Calculated properties

r²SCAN gives Y3ScAu4 [No. 123] an energy above hull of 40 meV/atom, a cohesive energy of 4.65 eV/atom, a states at Fermi level of 0.56 per eV per atom, an unenhanced Sommerfeld coefficient of 10.48 mJ/(mol K²), a density of 10.33 g/cm³ and a formation energy with spin-orbit coupling of -0.921 eV/atom.

PBEsol+DMFT predicts that LaZr2Ni [P4/mmm] has an electronic heat capacity coefficient γ of 13.468 mJ/(mol K²).

r²SCAN predicts that Sr2RhAg2 [No. 12] has an energy above hull of 81 meV/atom, a cohesive energy of 3.16 eV/atom, a states at Fermi level of 0.41 per eV per atom, an unenhanced Sommerfeld coefficient of 4.90 mJ/(mol K²) and a density of 6.23 g/cm³.

harmonic phonons in HSE06 (as a correction to r2SCAN's) gives cuprite red copper oxide (Cu2O) (element: Cu) a ratio of the lowest phonon gap's upper edge to its lower (1 if there is no gap) by HSE06 of 1.45, a zero-point energy by HSE06 of 50.4 meV per atom, a vibrational entropy at 298 K by HSE06 of 90.9 J/(mol K), a harmonic heat capacity at 298 K by HSE06 of 61.8 J/(mol K), a mean frequency of Cu's vibrations by HSE06 of 151 cm⁻¹ and a mean force constant of Cu by HSE06 of 156 N/m. Measurements on it find a standard entropy of 93.14 J/(mol K) (cuprite, 298 K) and a heat capacity of 66.6 J/(mol K) (273 to 373 K, mean over 0-100 C).

PBEsol+DMFT gives CoSiGe [No. 129] an electronic heat capacity coefficient γ of 3.393 mJ/(mol K²).

r²SCAN predicts that La2Ir5Ga2 [No. 166] has an energy above hull of 0.0 meV/atom, a cohesive energy of 6.23 eV/atom, a states at Fermi level of 0.59 per eV per atom, an unenhanced Sommerfeld coefficient of 12.51 mJ/(mol K²), a density of 14.04 g/cm³ and a formation energy with spin-orbit coupling of -0.756 eV/atom.

r²SCAN gives Sc3Sn [No. 221] an energy above hull of 7 meV/atom, a cohesive energy of 4.34 eV/atom, a states at Fermi level of 0.63 per eV per atom, an unenhanced Sommerfeld coefficient of 5.92 mJ/(mol K²), a density of 4.57 g/cm³ and a formation energy with spin-orbit coupling of -0.502 eV/atom.

PET-OMAD, anharmonic (SCPH), at 300 K, on a structure that the potential relaxed and DFT didn't gives Y4Ta12O35S [No. 8] (temperature: 300) a volume at 300 K by SCPH in a learned potential of 12.54 Å³ per atom and a vibrational entropy at 300 K by SCPH in a learned potential of 1035 J/(mol K).

PBEsol+DMFT predicts that Co4Ni [Immm] has an electronic heat capacity coefficient γ of 67.80 mJ/(mol K²).

r2SCAN, quasi-harmonic to first order, at constant pressure, with the electrons' part, if any gives KSrBi [Pnma] a heat capacity at constant pressure at 300 K by r2SCAN of 75.3 J/(mol K).

r²SCAN gives SrGa2As2O7 [No. 155] a vibrational entropy (50 K) of 34 J/(mol K), a vibrational entropy (100 K) of 95 J/(mol K), a vibrational entropy (200 K) of 200 J/(mol K), a vibrational entropy (298 K) of 283 J/(mol K), a vibrational entropy (600 K) of 462 J/(mol K) and a vibrational entropy (1000 K) of 607 J/(mol K).

r²SCAN predicts that Mg4PtAg2 [No. 166] has an energy above hull of 71 meV/atom, a cohesive energy of 2.98 eV/atom, a states at Fermi level of 0.36 per eV per atom, an unenhanced Sommerfeld coefficient of 5.88 mJ/(mol K²), a density of 6.35 g/cm³ and a formation energy with spin-orbit coupling of -0.356 eV/atom.

r²SCAN gives Pd5Cu4Au [No. 123] an energy above hull of 5 meV/atom, a cohesive energy of 4.07 eV/atom, a states at Fermi level of 0.59 per eV per atom, an unenhanced Sommerfeld coefficient of 13.8 mJ/(mol K²), a density of 11.8 g/cm³ and a formation energy with spin-orbit coupling of -0.117 eV/atom.

r²SCAN predicts that La3Ag [P4/mmm] has an energy above hull of 20 meV/atom, a cohesive energy of 3.78 eV/atom, a states at Fermi level of 1.34 per eV per atom, an unenhanced Sommerfeld coefficient of 12.64 mJ/(mol K²) and a density of 6.75 g/cm³.

r²SCAN predicts that Ti3Nb2C4 [C2/m] has an energy above hull of 4 meV/atom, a cohesive energy of 7.24 eV/atom, a states at Fermi level of 0.31 per eV per atom, an unenhanced Sommerfeld coefficient of 6.57 mJ/(mol K²) and a density of 5.98 g/cm³.

r²SCAN predicts that La5IrAu2N [No. 36] has an energy above hull of 21 meV/atom, a cohesive energy of 5.22 eV/atom, a states at Fermi level of 0.70 per eV per atom, an unenhanced Sommerfeld coefficient of 14.85 mJ/(mol K²), a density of 8.52 g/cm³ and a formation energy with spin-orbit coupling of -0.954 eV/atom.